Formula, Method, Result
rhombohedral LaCuO2(01-12)/cubic Si(100) junction, r²SCAN+rVV10, d_min (film–substrate) 1.72 Å
hexagonal WN(10-10)/rhombohedral CuAlO2(01-12) junction, r²SCAN+rVV10, d_min (film–substrate) 2.00 Å; interface dipole 0.89 eV
orthorhombic TiGe2(010)/monoclinic Ga4GeO8(20-1) junction, r²SCAN+rVV10, d_min (film–substrate) 2.04 Å; interface dipole -1.16 eV
tetragonal NbIr(100)/cubic Mg2Ge(111) junction, r²SCAN+rVV10, d_min (film–substrate) 2.52 Å; interface dipole 1.61 eV
cubic PdGa(100)/cubic PbS(100) junction, r²SCAN+rVV10, d_min (film–substrate) 2.53 Å
tetragonal SrNb4O6(001)/rhombohedral InSe(0001) junction, r²SCAN+rVV10, d_min (film–substrate) 3.00 Å; interface dipole -2.48 eV
cubic Pt(111)/rhombohedral GaF3(0001) junction, r²SCAN+rVV10, d_min (film–substrate) 2.16 Å; interface dipole -1.77 eV
cubic Au(111)/hexagonal Ba4Ta2O9(0001) junction, r²SCAN+rVV10, d_min (film–substrate) 3.41 Å; interface dipole 1.62 eV
R3c BiFeO3(11-20) on Fm-3m K2Te(110), r²SCAN+rVV10, d_min (film–substrate) 2.55 Å
P4/mmm TaRu(110) on R-3m RbLaO2(10-14), r²SCAN+rVV10, d_min (film–substrate) 1.92 Å; interface dipole 4.09 eV
cubic Al(100)/tetragonal ZnSb2O6(100) junction, r²SCAN+rVV10, d_min (film–substrate) 1.76 Å; interface dipole -1.41 eV
cubic CuAu3(100)/tetragonal Cu2WS4(001) junction, r²SCAN+rVV10, d_min (film–substrate) 2.31 Å; interface dipole 0.433 eV
I41md NbAs(001) on P-1 HfZrO4(101) [baddeleyite (-101)], r²SCAN+rVV10, d_min (film–substrate) 1.97 Å
tetragonal TiAl3(112)/monoclinic Ta2O5(100) junction, r²SCAN+rVV10, d_min (film–substrate) 1.88 Å; interface dipole -0.26 eV
tetragonal MoSi2(001)/orthorhombic Zr3N4(100) junction, r²SCAN+rVV10, d_min (film–substrate) 1.72 Å; interface dipole 1.01 eV
hexagonal Ti(0001)/cubic Cu2O(111) junction, r²SCAN+rVV10, d_min (film–substrate) 1.91 Å; interface dipole 0.12 eV